r2SCAN with HSE06 band edges gives a Ni-for-Hf substitution in monoclinic hafnium oxide a transition level (2−/4−) above Ev of 5.35 eV and a transition level (2−/4−) below Ec of 0.33 eV.
DFT-r2SCAN gives Mg₂ZnGa₃ intermetallic (space group Cm, monoclinic) an EFG tensor eigenvalue Vzz for Zn of -2.22 ×10²¹ V/m², a Zn-site field-gradient asymmetry parameter of 0.31, an unsigned quadrupole coupling constant (QCC) of Zn of 6.55 MHz and a highest-frequency Zn NQR line of 1.93 MHz.
r2SCAN+U gives Ba3MnO5 (space group I4/mcm) a nearest-neighbour Mn–O distance of 1.77 Å and a nearest-neighbour Ba–O distance of 2.66 Å.
r2SCAN+SOC predicts that conduction-band electrons in alpha-strontium pyrovanadate (space group P-1, triclinic) (remark: The electrons are so heavy that they may hop rather than move in bands, which the calculation assumes) has a S at carrier concentration 1e+18 cm⁻³ and T = 900 K of -818 uV/K, a S at carrier concentration 1e+19 cm⁻³ and T = 900 K of -620 uV/K, a S at carrier concentration 1e+20 cm⁻³ and T = 900 K of -422 uV/K and a S at carrier concentration 1e+21 cm⁻³ and T = 900 K of -223 uV/K.